Calculated properties

Nb3CrMn2 [P4/mmm] by r²SCAN -> bulk modulus B 213 GPa
MnUO4 [Imma, orthorhombic] by r²SCAN+U -> bulk modulus B 91 GPa
Ca2Ni3CuGa4 [P-4m2, tetragonal] by r²SCAN -> bulk modulus B 94 GPa
Na4Zr2Si3O12 [R-3c, rhombohedral] by r²SCAN -> bulk modulus B 102 GPa
Sr3Ni4In4 [I-43m, cubic] by r²SCAN -> bulk modulus B 66 GPa
NiRhBi4 [P2_1/c, monoclinic] by r²SCAN+rVV10 -> bulk modulus B 88 GPa
BeCd2SeTe2 [I-4m2, tetragonal] by PET-OMat-S (machine-learned potential) -> bulk modulus B 44 GPa
Ba4CaAl5Sn [P-6m2, hexagonal] by r²SCAN -> bulk modulus B 34 GPa
BaZn(CN2)2 [Pbca, orthorhombic] by r²SCAN -> bulk modulus B 48 GPa
Mg3Cu3As4 [P-43m, cubic] by PET-OMat-S (machine-learned potential) -> bulk modulus B 64 GPa
CuZn2AlSe4 [I-42m] by r²SCAN -> bulk modulus B 68 GPa
GaAl2B28 [P1] by r²SCAN -> bulk modulus B 184 GPa
TlTcF6 [R-3m] by r²SCAN -> bulk modulus B 20 GPa
Au10InSn [C2/m, monoclinic] by PET-OMat-S (machine-learned potential) -> bulk modulus B 110 GPa
Rb3Ni2PaO6 [C2/m] by r²SCAN+U -> bulk modulus B 95 GPa
Li2HgSiSe4 [Pmn21] by PET-OMAD-S (machine-learned potential) -> bulk modulus B 35 GPa